r2SCAN+rVV10 with HSE06 band edges run on Cmcm TaB(010) on P-4m2 InGaP2(112) [zincblende (110)] (remark: this method failed a lab check: a barrier's change between two metals on one substrate) finished: Ec − EF at the interface = 0.915 eV, EF − Ev at the interface = 0.866 eV
r2SCAN+rVV10 with HSE06 band edges run on NaCl-type ThGe (100) on top of cubic MgS (100) (remark: this method failed a lab check: a barrier's change between two metals on one substrate) finished: Ec − EF at the interface = 1.22 eV, EF − Ev at the interface = 2.61 eV
r2SCAN+rVV10 with HSE06 band edges run on P63/mmc Zr(0001) on Pnma Sb2Se3(100) (remark: this method failed a lab check: a barrier's change between two metals on one substrate) finished: Ec − EF at the interface = 0.49 eV, EF − Ev at the interface = 0.85 eV
r2SCAN+rVV10 with HSE06 band edges run on body-centered tetragonal In (001) on top of cubic ScPtSb (110) (remark: this method failed a lab check: a barrier's change between two metals on one substrate) finished: Ec − EF at the interface = 0.780 eV, EF − Ev at the interface = -0.00321 eV